Calculated properties

With r2SCAN+rVV10, we obtain for Sn₂Sr₅P₆ in Pbam, no. 55 a dν/dP of the highest-wavenumber mode of 5.3 cm-1/GPa, a Grüneisen parameter of the highest-frequency mode of 0.80, a γ_min for phonon modes with ω ≥ 50 cm-1 of 0.4 and an incompressibility of 50 GPa.
Calculations on Nb3Se4 in P63/m with DFT (r2SCAN) yield a dν/dP of the highest-wavenumber mode of 1.8 cm-1/GPa, a Grüneisen parameter of the highest-frequency mode of 0.44, a γ_min for phonon modes with ω ≥ 50 cm-1 of 0.35 and an incompressibility of 74 GPa.